At the MS2 level, rock-salt RbBr (Fm-3m) shows a ΔE_f of -1.84 eV atom⁻¹. As measured, RbBr (Fm-3m) has a formation enthalpy of -389.2 kJ/mol (298 K). At the r2SCAN+U level, MnAlGeO5 (Pnnm) shows a ΔE_f of -2.42 eV atom⁻¹. At the r²SCAN level, Sc2CoNi3Si4 (P-4m2) shows a ΔE_f of -0.78 eV atom⁻¹. According to r2SCANh, Ag1 Ca7 O48 Pd8 Te8 (P-1) has a ΔE_f of -1.38 eV atom⁻¹.